* Ga7Ni3 (space group Im-3m): r2SCAN average linear thermal expansion coefficient at 1000 K 14.2 10⁻⁶/K, average linear thermal expansion coefficient at 1300 K 14.3 10⁻⁶/K
* Gd2O5Zr (space group Cmcm): r2SCAN average linear thermal expansion coefficient at 100 K 1.0 10⁻⁶/K, average linear thermal expansion coefficient at 200 K 3.1 10⁻⁶/K, average linear thermal expansion coefficient at 300 K 4.3 10⁻⁶/K, average linear thermal expansion coefficient at 400 K 4.9 10⁻⁶/K, average linear thermal expansion coefficient at 500 K 5.2 10⁻⁶/K, average linear thermal expansion coefficient at 700 K 5.5 10⁻⁶/K
* Cu2In2O5 (space group Pna21): r2SCAN average linear thermal expansion coefficient at 1000 K 7.6 10⁻⁶/K, average linear thermal expansion coefficient at 1300 K 7.7 10⁻⁶/K
* α-quartz-type AsGaO4: r2SCAN average linear thermal expansion coefficient at 100 K 4.2 10⁻⁶/K, average linear thermal expansion coefficient at 200 K 7.3 10⁻⁶/K, average linear thermal expansion coefficient at 300 K 9.0 10⁻⁶/K, average linear thermal expansion coefficient at 400 K 9.9 10⁻⁶/K, average linear thermal expansion coefficient at 500 K 10.4 10⁻⁶/K, average linear thermal expansion coefficient at 700 K 10.9 10⁻⁶/K